When Cd2Hg2ZnTe5 [R3m] is calculated with PET-OMAD-S (machine-learned potential), the cell volume V (hexagonal axes) is 994.3 Å³, the number of formula units Z is 3 and the volume per atom is 33.14 Å³.